Computed values

r2SCAN and r2SCAN+rVV10 run on BaCdS₂ (Pnma, orthorhombic) finished: static dielectric constant = 30.2
r2SCAN+D4 run on LaLuCu₂O₂Se₂ (P4mm, tetragonal), +2% biaxial strain in the (100) plane finished: static dielectric constant = 23.0
r²SCAN run on Mg₂OS (Pmmn, orthorhombic) finished: static dielectric constant = 14.2
r²SCAN run on LiLa2CuO2S2 (P-4m2) finished: static dielectric constant = 18.6